With r²SCAN, we obtain for KHfON [Pca2₁] an atomisation energy per atom including spin-orbit effects of 5.72 eV/atom.
With r²SCAN, we obtain for Pt₂ZrO₆ [P3̄1m] an atomisation energy per atom including spin-orbit effects of 5.28 eV/atom.
With r²SCAN, we obtain for RbKHfO3 [C2/c] an atomisation energy per atom including spin-orbit effects of 5.39 eV/atom.
Calculations on YTaON₂ [P1̄] with r²SCAN yield an atomisation energy per atom including spin-orbit effects of 7.03 eV/atom.